Computed values

[r2SCAN] trigonal Hf3C2N in P-3m1: cell volume V (6 atoms) = 73.26 Å³
[MACE-MPA-0 (machine-learned potential)] E-phase TiNiSi: volume of the unit cell = 159.2 Å³, number of atoms in the cell = 12
[MACE-MPA-0 (machine-learned potential)] Nb2MoRu9 in P4/mmm: conventional cell volume (12 atoms) = 178.6 Å³, volume per atom = 14.88 Å³
[SevenNet-l3i5 (machine-learned potential)] triclinic Zn3CdGa2N2O4 in P1: cell volume V = 154.4 Å³, number of atoms in the cell = 12
[PET-OMat-S (machine-learned potential)] tetragonal Ta3W3N4 in P4mm: unit cell volume = 118.8 Å³, number of formula units Z = 1, volume per atom = 11.88 Å³
[r2SCAN] B-Ta2O5 in C2/c: conventional cell volume (Z = 4) = 336.8 Å³
[mBEEF] tetragonal SrHgIn2Ge in I4mm: unit-cell volume (Z = 2) = 265.2 Å³
[r2SCAN] hexagonal ZrWSi2 in P-6m2: unit cell volume (4 atoms) = 69.32 Å³
[r²SCAN+D3(BJ)] monoclinic Ca2Sb2O7 in C2/m: unit cell volume (22 atoms) = 351.1 Å³, volume per atom = 15.96 Å³
[optB86b-vdW] orthorhombic Co2C in Pnnm: unit cell volume = 53.78 Å³, number of formula units Z = 2, volume per atom = 8.964 Å³
[r2SCAN] trigonal Pb2SnNb3O9 in P-3m1: unit cell volume = 199.8 Å³, number of formula units Z = 1
[HSE06+D3(BJ)] HfTe2 in P63mc: unit cell volume (6 atoms) = 172.3 Å³